- VTaCSe2 (P3m1), biaxially strained by +0.75% in the (11-20) plane: PBEsol+DMFT electronic specific heat coefficient C_el/T 2.880 mJ/(mol K²)